Calculated properties

formula & functional & remark & result \\
\hline
ScH2/Si(001) contact & r2SCAN with HSE06 band edges & this method failed its lab check & Schottky barrier height for electrons 0.15 eV; Schottky barrier height for holes 0.97 eV \\
film of tetragonal ZrSiSe(001) on SiO2(110) (I-42d) & r2SCAN+rVV10 with HSE06 band edges & this method failed a lab check: a barrier's change between two metals on one substrate & Schottky barrier height for electrons 2.87 eV; Schottky barrier height for holes 4.95 eV \\
NiAs on AlN(0001) & r2SCAN with HSE06 band edges & this method failed its lab check & Schottky barrier height for electrons 2.12 eV; Schottky barrier height for holes 3.48 eV \\
TiRe/6H-SiC(0001) contact & r2SCAN with HSE06 band edges & this method failed its lab check & Schottky barrier height for electrons 0.30 eV; Schottky barrier height for holes 2.61 eV \\
film of hexagonal TaSi2(10-10) on orthorhombic Pb3O4(100) & r2SCAN+rVV10 with HSE06 band edges & this method failed a lab check: a barrier's change between two metals on one substrate & Schottky barrier height for electrons 0.05 eV; Schottky barrier height for holes 1.69 eV \\
Ru2P/ZnO(10-10) contact & r2SCAN with HSE06 band edges & this method failed its lab check & Schottky barrier height for electrons -0.03 eV; Schottky barrier height for holes 2.53 eV \\
TaC/Si(111) contact & r2SCAN with HSE06 band edges & this method failed its lab check & Schottky barrier height for electrons 0.44 eV; Schottky barrier height for holes 0.68 eV \\
film of hexagonal MoP(0001) on triclinic Ca2V2O7(001), lattice match 3 & r2SCAN+rVV10 with HSE06 band edges & this method failed a lab check: a barrier's change between two metals on one substrate & Schottky barrier height for electrons 0.738 eV; Schottky barrier height for holes 3.77 eV \\
R-3m B13C2(0001) on Ibam SiSe2(100) & r2SCAN+rVV10 with HSE06 band edges & this method failed a lab check: a barrier's change between two metals on one substrate & Schottky barrier height for electrons 0.94 eV; Schottky barrier height for holes 1.72 eV \\
NbIr/Ge(001) contact & r2SCAN with HSE06 band edges & this method failed its lab check & Schottky barrier height for electrons 0.46 eV; Schottky barrier height for holes 0.19 eV \\
Bi/diamond(111) contact & r2SCAN with HSE06 band edges & this method failed its lab check & Schottky barrier height for electrons 4.09 eV; Schottky barrier height for holes 1.21 eV \\
Pb(001) on MgF2(100) (rutile structure) & r2SCAN+rVV10 with HSE06 band edges & - & Schottky barrier height for electrons 1.91 eV \\